Formula	Symmetry	Method	Result
Pt2AgAu4	P1, no. 1	r2SCAN	DOS at E_F 0.36 per eV per atom
C10H6F2N4	P-1, no. 2	r2SCAN+rVV10	mean Bader basin volume V_Bader of C 8.4 Å^3; mean Bader basin volume V_Bader of H 5.3 Å^3; mean Bader basin volume V_Bader of N 17.3 Å^3; mean Bader basin volume V_Bader of F 15.1 Å^3